Computed values

Task: estimate the PET-OMat-S (machine-learned potential) result for MgCd3STe3 (P3m1).
Answer: lowest zone-center optical phonon frequency (negative if imaginary) 24.17 cm-1

Q: What does PET-OMat-S (machine-learned potential) give for RhSi2 (Fm-3m)?
A: The lowest zone-center optical phonon frequency (negative if imaginary) is 264.7 cm-1.

Q: What does MACE-MPA-0 (machine-learned potential) give for La3O (R-3c)?
A: The lowest zone-center optical phonon frequency (negative if imaginary) is 38.56 cm-1.

Q: What does DFT-PBEsol give for YNiB2 (Amm2) (+1.5% uniaxial strain along [100])?
A: The lowest zone-center optical phonon frequency (negative if imaginary) is 142.8 cm-1.

Q: What does PET-OMat-S (machine-learned potential) give for Cd3HgTe4 (R3m) (under uniaxial strain of +1.5% in the [1-100] direction)?
A: The lowest zone-center optical phonon frequency (negative if imaginary) is 19.93 cm-1.

Task: estimate the DFT-PBEsol result for Ag2Ga2SeSTe2 (C2) (+1% isotropic strain within the (001) plane).
Answer: lowest zone-center optical phonon frequency (negative if imaginary) 28.73 cm-1

Task: estimate the DFT-PBEsol result for Pb2ZnSn3Se6 (C2/m).
Answer: lowest zone-center optical phonon frequency (negative if imaginary) -78.77 cm-1

Task: estimate the DFT-r2SCAN result for Ga5Al3P5As3 (P3m1).
Answer: lowest zone-center optical phonon frequency (negative if imaginary) 35.68 cm-1, lattice thermal conductivity (κxx + κyy + κzz)/3 at 300 K 39.33 W/(m K), lattice thermal conductivity κ⊥ (normal to c) at 300 K 46.94 W/(m K) and isotropic average of the lattice thermal conductivity tensor at 300 K in the absence of isotopic disorder 40.28 W/(m K)

Q: What does DFT-PBEsol give for TiCuAl4 (P4/mmm)?
A: The lowest zone-center optical phonon frequency (negative if imaginary) is 152.9 cm-1, the phonon-limited in-plane resistivity ρab at 300 K is 19.28 μΩ cm, the phonon-limited resistivity along the c axis at 300 K is 24.96 μΩ cm, the electron-phonon mass enhancement parameter λ is 0.405 and the electronic mean free path ℓ at 300 K is 6.191 nm.

Task: estimate the PET-MAD-S 1.6 (machine-learned potential) result for Zr4RuAlN2 (P-6m2).
Answer: lowest zone-center optical phonon frequency (negative if imaginary) 62.85 cm-1

Q: What does PET-MAD-S 1.6 (machine-learned potential) give for PdPb2 (I4/mcm) (keeping the PdIn2 lattice)?
A: The lowest zone-center optical phonon frequency (negative if imaginary) is 68.38 cm-1.

Task: estimate the DFT-PBEsol result for NaBrF2 (P6_3/mmc) (under uniaxial strain of -1.5% in the [0001] direction).
Answer: lowest zone-center optical phonon frequency (negative if imaginary) -35.92 cm-1, ⟨ε∞⟩ 2.443, directionally averaged long-wavelength refractive index 1.563 and ne − no 0.257

Q: What does DFT-PBEsol give for KAgF2 (R-3m)?
A: The lowest zone-center optical phonon frequency (negative if imaginary) is 91.20 cm-1, the ⟨ε∞⟩ is 2.584, the directionally averaged long-wavelength refractive index is 1.608 and the ne − no is -0.074.

Task: estimate the PET-MAD-S 1.6 (machine-learned potential) result for Ca2Sn2SbP (P4mm).
Answer: lowest zone-center optical phonon frequency (negative if imaginary) 30.63 cm-1

Q: What does HSE12s give for AuBiF4 (I4_1/amd)?
A: The lowest zone-center optical phonon frequency (negative if imaginary) is -83.49 cm-1.

Q: What does SevenNet-0 (machine-learned potential) give for ZrTa2Nb3 (P4/mmm)?
A: The lowest zone-center optical phonon frequency (negative if imaginary) is 47.87 cm-1.

Q: What does PET-OMat-S (machine-learned potential) give for Cd3SnS2Te2 (P3m1) (6 GPa)?
A: The lowest zone-center optical phonon frequency (negative if imaginary) is -31.06 cm-1.

Q: What does DFT-r2SCAN give for Ga2AlP2Sb (P3m1) (at 1.5 GPa)?
A: The lowest zone-center optical phonon frequency (negative if imaginary) is 50.36 cm-1, the lattice thermal conductivity (κxx + κyy + κzz)/3 at 300 K is 24.33 W/(m K), the lattice thermal conductivity κ⊥ (normal to c) at 300 K is 28.56 W/(m K), the κL,c(300 K) is 15.87 W/(m K) and the isotropic average of the lattice thermal conductivity tensor at 300 K in the absence of isotopic disorder is 24.88 W/(m K).

Task: estimate the DFT-r2SCAN result for MoFe3Si2 (P4/mmm) (+0.8% uniaxial strain along [001]).
Answer: lowest zone-center optical phonon frequency (negative if imaginary) 146.6 cm-1

Task: estimate the DFT-HSE06 result for Cd3PbTe4 (Pmm2).
Answer: lowest zone-center optical phonon frequency (negative if imaginary) 19.59 cm-1

Q: What does DFT-HSE06 give for CaAgO2 (P4/mmm)?
A: The lowest zone-center optical phonon frequency (negative if imaginary) is 73.16 cm-1.

Task: estimate the DFT-r2SCAN result for Li4CuNF2 (Immm).
Answer: lowest zone-center optical phonon frequency (negative if imaginary) -145.5 cm-1

Q: What does DFT-r2SCAN give for BePbSb2 (I-42d)?
A: The lowest zone-center optical phonon frequency (negative if imaginary) is 44.68 cm-1.

Task: estimate the N12 result for AuAlS2 (P2/c).
Answer: lowest zone-center optical phonon frequency (negative if imaginary) 36.23 cm-1

Q: What does DFT-PBEsol give for Zr2V3Al (R-3m)?
A: The lowest zone-center optical phonon frequency (negative if imaginary) is 69.03 cm-1.

Task: estimate the r²SCAN+D3(BJ)-ATM result for LaSe2 (Immm) (+2.25% biaxial strain in the (010) plane).
Answer: lowest zone-center optical phonon frequency (negative if imaginary) -41.08 cm-1, ⟨ε∞⟩ 6.497 and directionally averaged long-wavelength refractive index 2.549

Task: estimate the PET-OMat-S (machine-learned potential) result for Mg2Hg2S3Se (R-3m).
Answer: lowest zone-center optical phonon frequency (negative if imaginary) -71.30 cm-1

Q: What does DFT-r2SCAN give for Mg2CdHgSe4 (Pm) (+1.5% biaxial strain in the (100) plane, other dimensions held)?
A: The lowest zone-center optical phonon frequency (negative if imaginary) is 22.49 cm-1.

Task: estimate the DFT-r2SCAN result for BaMg2Cu2 (I4/mmm) (under uniaxial strain of +1.5% in the [001] direction).
Answer: lowest zone-center optical phonon frequency (negative if imaginary) 95.38 cm-1

Q: What does PET-MAD-S 1.6 (machine-learned potential) give for MoSiGe (P3_212) ((0001) biaxial strain, ε∥ = +1.5%, ε⊥ = 0)?
A: The lowest zone-center optical phonon frequency (negative if imaginary) is 141.9 cm-1.

Task: estimate the PET-OMat-S (machine-learned potential) result for CuAl2-type FeGe2 (under uniaxial strain of -0.8% in the [001] direction).
Answer: lowest zone-center optical phonon frequency (negative if imaginary) 135.3 cm-1

Q: What does DFT-PBEsol give for GeCu2O4 (C2/c) (ε = +2.4% along [100], all other strain components zero)?
A: The lowest zone-center optical phonon frequency (negative if imaginary) is 99.10 cm-1.